Computed values

1. KBePO$_{4}$ (Pna2$_{1}$, orthorhombic): r2SCAN+rVV10 unit-cell volume 343.8 Å³, number of formula units Z 4
2. SnGe$_{7}$Si$_{4}$ (P1, triclinic): MACE-MPA-0 (machine-learned potential) unit-cell volume (Z = 1) 277.7 Å³
3. ordered Sn$_{0.5}$Si$_{0.5}$C$_{2}$ (P1, triclinic): DFT-PBEsol (remark: doubtful: the cells may differ in a second way, such as a distortion that only some of them made, so their differences needn't come from the stated change) unit-cell volume (6 atoms) 66.80 Å³
4. Ag$_{2}$TiSe$_{3}$ (Cmc2$_{1}$, orthorhombic): r2SCAN+rVV10 unit-cell volume 583.7 Å³, number of atoms in the cell 24, volume per atom 24.32 Å³
5. Ta2IrPtCu2Al2 (P-4m2): DFT-PBEsol unit-cell volume 116.9 Å³, number of atoms in the cell 8
6. Cs$_{3}$PO$_{3}$F$_{2}$ (Fmm2, orthorhombic): DFT-r2SCAN unit-cell volume 1556 Å³, number of formula units Z 8
7. Ag (Im-3m): DFT-PBEsol unit-cell volume 33.50 Å³, number of atoms in the cell 2, volume per atom 16.75 Å³
8. Li$_{7}$Ge$_{2}$AsO$_{10}$ (C2/m, monoclinic): DFT-r2SCAN unit-cell volume 333.2 Å³, number of atoms in the cell 40
9. TiPt$_{2}$S$_{4}$Te$_{2}$ (C2/m, monoclinic): rev-vdW-DF2 unit-cell volume (Z = 2) 400.1 Å³
10. LaAuPb (P6$_{3}$mc, hexagonal): MACE-MPA-0 (machine-learned potential) unit-cell volume (Z = 2) 165.5 Å³, volume per atom 27.58 Å³
11. β-NiGa: DFT-r2SCAN unit-cell volume (2 atoms) 23.96 Å³
12. Nb$_{2}$WMo$_{2}$S$_{10}$ (Cm, monoclinic): r2SCAN+D3(BJ)-ATM unit-cell volume 557.1 Å³, number of atoms in the cell 30
13. Hf$_{5}$TiN$_{6}$ (P2/m, monoclinic): DFT-r2SCAN unit-cell volume 134.6 Å³, number of atoms in the cell 12
14. Ta$_{6}$CrMo$_{5}$ (Immm, orthorhombic): CHGNet 0.3.0 (machine-learned potential) unit-cell volume (Z = 2) 396.1 Å³
15. CsBaPuCl$_{6}$ (P$\bar{3}$1c, trigonal): r2SCAN+rVV10 unit-cell volume (Z = 2) 689.4 Å³
16. CdHg$_{2}$S$_{3}$ (Cmc2$_{1}$, orthorhombic): Stillinger-Weber (force field) unit-cell volume 600.7 Å³, number of formula units Z 4
17. AsSeF (P2$_{1}$/m, monoclinic): rev-vdW-DF2 unit-cell volume 126.0 Å³, number of formula units Z 2
18. Sc3CO2 (C2/m): DFT-r2SCAN unit-cell volume (Z = 4) 277.9 Å³, volume per atom 11.58 Å³
19. K2CoF6 (Fm-3m): DFT-PBEsol (remark: doubtful) unit-cell volume (36 atoms) 522.4 Å³, volume per atom 14.51 Å³
20. GaAl$_{2}$PAs$_{2}$ (Imm2, orthorhombic): GFN1-xTB (tight binding) unit-cell volume (12 atoms) 264.8 Å³
21. Pb$_{2}$SnTiO$_{6}$ (Fm$\bar{3}$m, cubic): LDA+U unit-cell volume (Z = 4) 506.1 Å³
22. KAuS$_{2}$ (Cmcm, orthorhombic): DFT-PBEsol unit-cell volume (Z = 4) 497.1 Å³
23. Mo2P2O7 (C2/c): r2SCAN+U unit-cell volume 616.4 Å³, number of atoms in the cell 44
24. ZnHg3SSeTe2 (#8): Stillinger-Weber (force field) unit-cell volume 456.4 Å³, number of formula units Z 2